Calculated properties

- CaMg (space group Pm-3m, cubic): TPSS N(E) within ~0.2 eV of EF 0.898 states/eV per atom
- ZrHf2N (space group Immm, orthorhombic), fixed Hf2TiN cell: r²SCAN N(E) within ~0.2 eV of EF 0.568 states/eV per atom, mean carrier speed at the Fermi energy 3.907 10⁵ m/s, orientationally averaged unscreened plasma frequency 4.276 eV, direction-averaged ρλ 13.77 10⁻¹⁶ Ω m²
- NiHf2Si2 (space group C2/m, monoclinic): PBEsol N(E) within ~0.2 eV of EF 0.545 states/eV per atom, Voigt–Reuss–Hill shear modulus 89.93 GPa, Young's modulus (Voigt–Reuss–Hill average) 230.6 GPa, Poisson's ratio from the Hill-averaged bulk and shear moduli 0.282, longitudinal sound speed in the polycrystalline material 5.370 km s⁻¹, vt (polycrystal) 2.959 km s⁻¹
- Sn5Ge3 (space group P1, triclinic): MS-PBEl N(E) within ~0.2 eV of EF 0.272 states/eV per atom
- AlCo (space group P3m1, trigonal): HSE03 N(E) within ~0.2 eV of EF 0.280 states/eV per atom, near-EF spin polarization 7.33 %, largest local magnetic moment (spin contribution) 1.920 μB
- IrAu2Zn5 (space group I4/mmm), (100) surface, 4.0 Å film: PBEsol N(E) within ~0.2 eV of EF 0.348 states/eV per atom
- L12 PdNi3 (space group Pm-3m, cubic): r2SCAN+SOC N(E) within ~0.2 eV of EF 1.314 states/eV per atom, largest local magnetic moment (spin contribution) 0.832 μB, magnitude of the largest atomic orbital magnetic moment 0.060 μB
- Ti2VS2Se4 (space group P3m1, trigonal): rev-vdW-DF2 N(E) within ~0.2 eV of EF 0.409 states/eV per atom, near-EF spin polarization -38.60 %, largest local magnetic moment (spin contribution) 0.654 μB
- V (space group Im-3m), -2% biaxial strain in the (111) plane: PBEsol N(E) within ~0.2 eV of EF 1.738 states/eV per atom, mean carrier speed at the Fermi energy 3.997 10⁵ m/s, energy relative to the unstrained structure 3.576 meV per atom, mean in-plane stress (negative in compression) -2.966 GPa
- In2AgZn (space group Pm), on the lattice of Au2AgZn: PBEsol N(E) within ~0.2 eV of EF 0.327 states/eV per atom, mean carrier speed at the Fermi energy 10.94 10⁵ m/s, orientationally averaged unscreened plasma frequency 9.833 eV, direction-averaged ρλ 7.067 10⁻¹⁶ Ω m²
- YScGe (space group I4/mmm): LDA N(E) within ~0.2 eV of EF 1.323 states/eV per atom
- AgAuCaSr, slab model of the (110) surface, thickness of about 8 Å, with substitution of the outermost Ag by Hg: rev-vdW-DF2 N(E) within ~0.2 eV of EF 0.833 states/eV per atom